Computed values

C4Ge2Si5Ta (P3m1) was studied in HSE, where its conventional cell volume equals 162.5 Å³ and its number of atoms in the cell equals 12. Within r²SCAN, SrAu2GeSn (Imm2) is found to have a cell volume V of 230.7 Å³ and a number of formula units Z of 2. Within PET-OMAD-S (machine-learned potential), MgO2Zn (P-4m2) is found to have a unit cell volume of 47.46 Å³ and a number of formula units Z of 1. Within WC, SnWO5 (Pm) is found to have a unit cell volume of 94.78 Å³, a number of formula units Z of 1 and a volume per atom of 13.54 Å³. Within r²SCAN, CoIr2NiSi2 (P3m1) is found to have a unit cell volume of 145.0 Å³, a number of formula units Z of 2 and a volume per atom of 12.08 Å³. Cd3S2Sn2Te3 (R3m) was studied in GGA-PBEsol, where its unit cell volume (hexagonal axes, Z = 3) equals 763.9 Å³. Within GGA-PBEsol, In4AlP5 (I-4m2) is found to have a unit cell volume of 486.0 Å³ and a number of formula units Z of 2. TiNiSb (F-43m) was studied in HSE, where its unit cell volume (Z = 4) equals 208.4 Å³ and its volume per atom equals 17.37 Å³. Within r²SCAN, ClCuIn2S3 (R-3m) is found to have a volume of the unit cell (hexagonal axes) of 911.8 Å³ and a number of formula units Z of 6. Within r2SCAN+rVV10, Br6InSbTl2 (R3) is found to have a unit cell volume (hexagonal axes) of 1026 Å³ and a number of atoms in the cell of 30. Within r²SCAN, tantalum digermanide (I4/mmm) is found to have a cell volume V of 96.91 Å³ and a number of atoms in the cell of 6. Within HSE, CrFe4Ta4V3 (P2/m) is found to have a volume of the unit cell of 160.2 Å³ and a number of formula units Z of 1. Ta2Pd (P4/nmm) was studied in revTPSS, where its volume of the unit cell equals 99.93 Å³ and its number of atoms in the cell equals 6. CsBi2 (Fd-3m) was studied in GGA-PBEsol, where its cell volume V (24 atoms) equals 887.3 Å³ and its volume per atom equals 36.97 Å³. Within GGA-PBE, HNSc2 (R-3m) is found to have a conventional cell volume (hexagonal axes, Z = 3) of 141.4 Å³. Within MACE-MPA-0 (machine-learned potential), ZrCoNiSi2 (I-4m2) is found to have a cell volume of 136.4 Å³ and a number of atoms in the cell of 10. Hf2O9Pb3Ti (P4/mmm) was studied in GGA-PBE, where its unit cell volume (15 atoms) equals 206.3 Å³. Within r²SCAN, EuFS (P4/nmm) is found to have a unit cell volume (Z = 2) of 106.1 Å³ and a volume per atom of 17.68 Å³. Within r²SCAN, lutetium oxyfluoride (P4/nmm) is found to have a cell volume (Z = 2) of 78.90 Å³. AgBr6InK2 (Fm-3m) was studied in GGA-PBEsol, where its cell volume equals 1268 Å³ and its number of formula units Z equals 4. Within r2SCAN+rVV10, thallium(I) oxide (R-3m) is found to have a unit-cell volume (hexagonal axes) of 406.8 Å³ and a number of atoms in the cell of 18. Within r2SCAN-L, α-FeP4 (P21/c) is found to have a cell volume V of 437.1 Å³ and a number of atoms in the cell of 30. Within r²SCAN, In3S2Se2 (Imma) is found to have a volume of the conventional unit cell (Z = 4) of 722.7 Å³. Cd2Y (P6/mmm) was studied in PET-OMAD-S (machine-learned potential), where its cell volume V equals 70.10 Å³ and its number of atoms in the cell equals 3.